DFT results

DFT (r2SCAN) run on Ni5CuZn3 [P-62m] finished: D(EF) = 0.65 per eV per atom
DFT (r2SCAN) run on tetragonal Sc2Ir5AlSi2 [P4/mbm] finished: D(EF) = 0.28 per eV per atom
DFT (r2SCAN) run on VNiPd2 [I4/mmm] finished: D(EF) = 0.80 per eV per atom
DFT (r2SCAN) run on tetragonal Mn2FeIr9 [P4/mmm] finished: D(EF) = 0.84 per eV per atom
DFT (r2SCAN) run on cubic MgRh2In [Fm-3m] finished: D(EF) = 0.32 per eV per atom
DFT (r2SCAN) run on Mg3Sn [P63/mmc] finished: D(EF) = 0.45 per eV per atom
DFT (r2SCAN) run on orthorhombic Mg6ZrBi [Amm2] finished: D(EF) = 0.34 per eV per atom
DFT (r2SCAN) run on tetragonal Y2Rh3IrSi4 [P-4m2] finished: D(EF) = 0.39 per eV per atom
DFT (r2SCAN) run on monoclinic Y3Pd4Zn7 [C2/m] finished: D(EF) = 0.45 per eV per atom
r2SCAN+rVV10 run on monoclinic Ta2MoSe6 [C2/m] finished: D(EF) = 0.29 per eV per atom
DFT (r2SCAN) run on rhombohedral Sr4Pt2Au [R-3m] finished: D(EF) = 0.61 per eV per atom
DFT (r2SCAN) run on hexagonal Hf4AlC3 [P63/mmc] finished: D(EF) = 0.16 per eV per atom